Calculated properties

O5PbTi2 (space group Pmmn) by BEEF-vdW -> unit cell volume 235.6 Å³, number of formula units Z 2, volume per atom 14.73 Å³
C2H12Al2N2 (space group P21/c) by r2SCAN+D4+SOC -> unit cell volume (Z = 2) 342.8 Å³, volume per atom 9.522 Å³
LiCu2BiS4 (space group I-42m) by SevenNet-0 (machine-learned potential) -> unit cell volume 342.9 Å³, number of atoms in the cell 16
NaInSe2 (space group P-3m1) by mBEEF -> unit cell volume (Z = 1) 96.82 Å³
ordered RbGaSi0.5Ge0.5 (space group P-6m2) by LDA -> unit cell volume 167.6 Å³, number of atoms in the cell 6, volume per atom 27.94 Å³
BeZnSe2 (space group P3m1) by PET-MAD-S 1.6 (machine-learned potential) -> unit cell volume 79.84 Å³, number of atoms in the cell 4
KORb (space group Pnma) by r2SCAN+rVV10 -> unit cell volume (Z = 4) 248.4 Å³
Al2B2Mn3 (space group Cmmm) by r2SCAN -> unit cell volume (Z = 2) 152.9 Å³
InS2Y (space group P63/mmc) by r2SCAN -> unit cell volume 205.5 Å³, number of atoms in the cell 8, volume per atom 25.69 Å³
HfN3Zr2 (space group P2/m) by PBE -> unit cell volume 143.4 Å³, number of formula units Z 2
AuO8TmW2 (space group P2/c) by r2SCAN -> unit cell volume (24 atoms) 307.4 Å³
Cu2S4SnTl2 (space group Ibam) by HSE06 -> unit cell volume 844.6 Å³, number of atoms in the cell 36
InLu3Mg2 (space group Cmmm) by PBEsol -> unit cell volume 293.0 Å³, number of formula units Z 2, volume per atom 24.41 Å³
Si2P3H5 (space group R3) by r2SCAN -> unit cell volume (hexagonal axes) 1173 Å³, number of atoms in the cell 60, volume per atom 19.55 Å³
As2Ga3InSb2 (space group Pmm2) by HSE06 -> unit cell volume 217.8 Å³, number of formula units Z 1, volume per atom 27.23 Å³
UO3 (space group P212121) by r2SCAN -> unit cell volume (16 atoms) 215.8 Å³